First-principles data

r²SCAN+rVV10 gives KF (100) (Fm3̄m) covered by WP₂ (010) (Cmc2₁) a minimum atom–atom distance between film and substrate of 3.41 Å and a dipole potential step across the interface of 0.424 eV. r²SCAN+rVV10 gives C2/m Pt3Si(110) on P63/mmc MoTe2(0001) a minimum atom–atom distance between film and substrate of 2.69 Å and a dipole potential step across the interface of 1.15 eV. r²SCAN+rVV10 predicts that BaTiO₃ (112̄0) (R3m) covered by TaN (101̄1) (P6̄m2) has a minimum atom–atom distance between film and substrate of 1.91 Å and a dipole potential step across the interface of 0.56 eV. r²SCAN+rVV10 predicts that GaAs (100) (F4̄3m) covered by MgGeP₂ (001) (I4̄2d) has a minimum atom–atom distance between film and substrate of 2.37 Å. r²SCAN+rVV10 gives Pm-3m HfRu(110) on Fm-3m PbSe(100) a minimum atom–atom distance between film and substrate of 2.51 Å. r²SCAN+rVV10 gives Sc₂C (0001) (P3̄m1) covered by W (111) (Im3̄m) a minimum atom–atom distance between film and substrate of 2.36 Å and a work function of the film minus that of the substrate of 0.0707 eV. r²SCAN+rVV10 gives CaH₂ (100) (Pnma) covered by V₃Ge (110) (Pm3̄n) a minimum atom–atom distance between film and substrate of 1.79 Å and a dipole potential step across the interface of 1.07 eV. r²SCAN+rVV10 gives Mo₂N (101) (I4₁/amd) covered by NiSi₂ (111) (Fm3̄m) a minimum atom–atom distance between film and substrate of 2.43 Å and a work function of the film minus that of the substrate of 1.05 eV. r²SCAN+rVV10 gives MgF₂ (100) (P4₂/mnm) covered by ZrN (100) (Fm3̄m) a minimum atom–atom distance between film and substrate of 2.28 Å and a dipole potential step across the interface of -1.34 eV. r²SCAN+rVV10 gives B (011̄2) (R3̄m) covered by NiSi (001) (Pnma) a minimum atom–atom distance between film and substrate of 2.04 Å and a dipole potential step across the interface of 0.01 eV. r²SCAN+rVV10 predicts that Im-3 CoSb3(110) on I-42d CuInTe2(110) has a minimum atom–atom distance between film and substrate of 2.47 Å. r²SCAN+rVV10 gives P42/mnm MoO2(100) on Pmn21 Cu2HgSiS4(010) a minimum atom–atom distance between film and substrate of 2.06 Å and a dipole potential step across the interface of 0.50 eV. r²SCAN+rVV10 predicts that MgO (100) (Fm3̄m) covered by LaMg₃ (110) (Fm3̄m) has a minimum atom–atom distance between film and substrate of 2.22 Å and a dipole potential step across the interface of 1.61 eV. r²SCAN+rVV10 gives I4/mmm ZrAl3(001) on P4/nmm ThOTe(001) a minimum atom–atom distance between film and substrate of 3.07 Å and a dipole potential step across the interface of -0.36 eV. r²SCAN+rVV10 predicts that AgAlSe₂ (101) (I4̄2d) covered by PtTe₂ (0001) (P3̄m1) has a minimum atom–atom distance between film and substrate of 2.79 Å and a dipole potential step across the interface of -0.343 eV. r²SCAN+rVV10 predicts that Pm-3m LuMg(110) on P63mc GaN(11-20) has a minimum atom–atom distance between film and substrate of 2.18 Å and a dipole potential step across the interface of -0.45 eV. r²SCAN+rVV10 gives SnWO₄ (010) (Pnna) covered by SiO₂ (101) (I4̄2d) a minimum atom–atom distance between film and substrate of 2.03 Å. r²SCAN+rVV10 predicts that InGaAs₂ (100) (P4̄m2) [zincblende (110)] covered by SiO₂ (100) (P4₁2₁2) has a minimum atom–atom distance between film and substrate of 1.82 Å. r²SCAN+rVV10 predicts that CdZnTe₂ (100) (P4̄m2) [zincblende (110)] covered by NdGa₂ (101̄2) (P6/mmm) has a minimum atom–atom distance between film and substrate of 2.63 Å and a dipole potential step across the interface of -1.22 eV. r²SCAN+rVV10 predicts that BiOF (001) (P4/nmm) covered by YB₂ (112̄0) (P6/mmm) has a minimum atom–atom distance between film and substrate of 2.19 Å. r²SCAN+rVV10 predicts that GaSe (0001) (P6̄m2) covered by Si (111) (Fd3̄m) has a minimum atom–atom distance between film and substrate of 3.29 Å. r²SCAN+rVV10 gives Si₃Ge (110) (P4̄m2) [diamond structure (100)] covered by MoP (0001) (P6̄m2) a minimum atom–atom distance between film and substrate of 2.41 Å and a dipole potential step across the interface of -0.272 eV. r²SCAN+rVV10 predicts that WS₂ (0001) (P6₃/mmc) covered by TaO₂ (100) (P4₂/mnm) has a minimum atom–atom distance between film and substrate of 3.02 Å and a dipole potential step across the interface of 0.379 eV. r²SCAN+rVV10 predicts that P63/mmc La(0001) on P63/mmc LaSeF(0001) has a minimum atom–atom distance between film and substrate of 2.78 Å and a dipole potential step across the interface of -1.11 eV. r²SCAN+rVV10 gives La₃TaO₇ (110) (Cmcm) covered by ZrRu (100) (Pm3̄m) a minimum atom–atom distance between film and substrate of 2.00 Å and a dipole potential step across the interface of 2.77 eV. r²SCAN+rVV10 gives Cmcm ScSi(001) on R-3m GeSb2Te4(0001) a minimum atom–atom distance between film and substrate of 2.57 Å. r²SCAN+rVV10 predicts that R-3 Pd20Te7(10-11) on Pmn21 Cu2MgSiS4(110), fit 2 has a minimum atom–atom distance between film and substrate of 2.36 Å and a dipole potential step across the interface of 0.0567 eV. r²SCAN+rVV10 gives LiBr (100) (Fm3̄m) covered by ZrGe (110) (Pnma) a minimum atom–atom distance between film and substrate of 2.83 Å and a dipole potential step across the interface of 0.37 eV. r²SCAN+rVV10 predicts that InSb (110) (F4̄3m) covered by YbIn (110) (Pm3̄m) has a minimum atom–atom distance between film and substrate of 2.91 Å and a dipole potential step across the interface of -0.54 eV. r²SCAN+rVV10 predicts that CuAlTe₂ (001) (I4̄2d) covered by AlSb (100) (F4̄3m), coincidence cell 4 has a d_min across the interface of 2.52 Å. r²SCAN+rVV10 gives B₄C (010) (Cm) covered by Ir (111) (Fm3̄m) a minimum atom–atom distance between film and substrate of 2.02 Å and a dipole potential step across the interface of 1.00 eV. r²SCAN+rVV10 predicts that Pm-3m YAg(110) on P-6m2 InSe(0001) has a minimum atom–atom distance between film and substrate of 2.66 Å and a dipole potential step across the interface of -1.92 eV.